Computed values

formula; space group; case; method; remark; result
orthorhombic Ga₂ZnAuCa; Imm2; -; DFT-r2SCAN; -; "C11 110 GPa; C12 37.6 GPa; C13 66.9 GPa; C22 114 GPa; C23 67.1 GPa; C33 119 GPa"
(101̄0) rhombohedral Bi₂AsTe surface; R3̄m; 3.9 Å thin film; DFT-PBEsol; doubtful; electronic density of states near the Fermi level (within about 0.2 eV) 0.480 states/eV per atom
tetragonal PdNi₆Ti; P4/mmm; -; DFT-r2SCAN; -; "N_3d(EF) of Ti in states/(eV·Ti atom) 0.36; N_3d(EF) of Ni in states/(eV·Ni atom) 1.15; N_4d(EF) of Pd in states/(eV·Pd atom) 0.72"
SrSn4Se5; Immm; -3% uniaxial strain along [010]; mTASK; -; computed band gap 0.6 eV
RbSrSbS4; P21/m; 121Sb Mössbauer spectrum; r²SCAN+rVV10; -; "Sb isomer shift relative to InSb 3.01 mm/s; Mössbauer quadrupole coupling of antimony 1.06 mm/s; electric field gradient Vzz at Sb -2.41 ×10²¹ V/m²; electric field gradient asymmetry η at the antimony nucleus 0.38"
cubic PtSi₆₄; P4̄3m; -; DFT-r2SCAN; -; volume per atom 20 Å^3/atom
Mg8Pd2Cu; C2/m; -; DFT-r2SCAN; -; "avg. Bader vol. (Mg) 7.8 Å³; avg. Bader vol. (Pd) 48.7 Å³; avg. Bader vol. (Cu) 45.2 Å³"
orthorhombic ZnRu₂Ca₂; Immm; -; DFT-PBEsol; -; electronic density of states near the Fermi level (within about 0.2 eV) 0.393 states/eV per atom
orthorhombic NpY₂N₄; Pbam; -; DFT-r2SCAN; -; computed band gap 1.0 eV
BaAgZr2F11; I41/a; -; DFT-r2SCAN; -; "minimum Zr–F interatomic distance 2.02 Å; minimum Ag–F interatomic distance 2.31 Å; minimum Ba–F interatomic distance 2.71 Å"
triclinic Hf₂Na₆O₇; P1̄; -; r²SCAN shifted to the HSE06 gap; -; "589 nm refractive index along an indicatrix axis inclined at 31° to b 1.75; refractive index n at 10° from [100] (λ = 589 nm) 1.79; n (λ = 589 nm, E at 38° to c) 1.80"
SrLa5F17; Cm; -; r²SCAN shifted to the HSE06 gap; -; "direct absorption onset at α = 1 μm⁻¹ 9.01 eV; computed onset–gap separation (E_onset − E_gap) 0.13 eV; direct absorption onset at α = 10 μm⁻¹ 9.21 eV; direct optical absorption coefficient α at λ = 589 nm 0.00 per μm; maximum theoretical PV efficiency for a 0.5-micrometer-thick absorber (direct absorption only) 0.0 %"
MoSi₂(110)/single-layer HfS₂; -; -; r²SCAN+rVV10; -; "work of separation without relaxation 0.767 J/m2; interfacial separation d_int 2.794 Å; work function Φ of the contact 4.169 eV; ΔE_vac on adding the sheet 0.882 eV"
monoclinic Zr₃Hf₃CN₃; Cm; -; r²SCAN+SOC; -; electronic density of states near the Fermi level (within about 0.4 eV) 0.472 states/eV per atom
orthorhombic ScSeCl; Pmmn; -; rev-vdW-DF2; -; ΔEf -2.0 eV/atom
orthorhombic Mn₆CoFe₅; Immm; -; PET-OMat-S (machine-learned potential); -; minimum optical phonon frequency ω_min at the Γ point (imaginary modes negative) 141.2 1/cm